DFT results

VPd2Pt8 (C2/m) | r2SCAN | elastic constant C11: 349 GPa | elastic constant C12: 208 GPa | elastic constant C13: 166 GPa | elastic constant C22: 322 GPa | elastic constant C23: 211 GPa | elastic constant C33: 346 GPa
AlSnO(BO3) (Pnma) | r2SCAN | elastic constant C44: 95.0 GPa | elastic constant C55: 91.6 GPa | elastic constant C66: 80.3 GPa
In4Bi3 (R-3) | r2SCAN+rVV10 | elastic constant C15: 0.6 GPa
BaZn2 (C2/c) | r2SCAN | elastic constant C44: 8.4 GPa | elastic constant C55: 16.7 GPa | elastic constant C66: 7.7 GPa | elastic constant C15: 10.0 GPa | elastic constant C25: 2.2 GPa | elastic constant C35: -2.7 GPa